First-principles data

Q: What does r2SCANh give for Be8Sn8BiAs12P3 [C2, no. 5]?
A: The unit cell volume is 1414 Å³, the number of atoms in the cell is 64 and the volume per atom is 22.09 Å³.